Calculated properties

## orthorhombic NaTeF5 (sodium pentafluorotellurate(IV)) in Pnma
DFT (r2SCAN) results
∂Eg/∂p: -38.8 meV/GPa
theoretical band gap volume deformation potential: 0.89 eV
theoretical hydrostatic deformation potential of the lowest direct gap (dE/d ln V): 0.89 eV
bulk modulus of elasticity: 23.0 GPa

## tetragonal GaAl5P6 in P-4m2, neutral antisite gallium on the aluminum sublattice (site 3 of 3), supercell of 48 atoms
DD-r²SCANH results
theoretical largest Eg near the Fermi energy: 2.515 eV
theoretical energy of the lowest unoccupied state relative to the highest occupied state: 2.515 eV

## monoclinic CsKReS4 in P21/m
r²SCAN+rVV10 results
Vzz(Cs): 2.61 ×10²¹ V/m²
EFG asymmetry (Cs): 0.92
Cs quadrupolar coupling constant CQ (absolute value): 0.216 MHz
position of the highest-frequency peak in the cesium NQR spectrum: 0.042 MHz
Vzz(K): -1.26 ×10²¹ V/m²
EFG asymmetry (K): 0.78

## cubic hafnium vanadate in Pa-3, niobium on the hafnium site
r²SCAN with HSE06 band edges results
remark: further charges may be stable
unpaired electron count at charge +1: 0.00
unpaired electron count at charge 0: 1

## rhombohedral LaHI2 in R3m
r²SCAN+D3(BJ) results
remark: without LO-TO splitting
top zone-centre optical mode: 872 cm-1

## orthorhombic B2O3 (diboron trioxide) in Pbcn
HSEsol results
theoretical band-gap energy: 10.6 eV
measured: B2O3 (amorphous): optical gap 7.2 eV

## cubic K4Br3Cl in Pm-3m
r²SCAN+rVV10 results
nearest-neighbour bond length d(K–Br): 3.24 angstrom
nearest-neighbour bond length d(K–Cl): 3.24 angstrom

## a-Hf0.56Al0.35Si0.09O1.111N0.476
r²SCAN+rVV10 results
remark: a learned potential made the glass; this method failed its lab check; its conductivities tend to be low
κAF(300 K): 0.808 W/(m K)
thermal diffusivity at 300 K: 0.331 mm²/s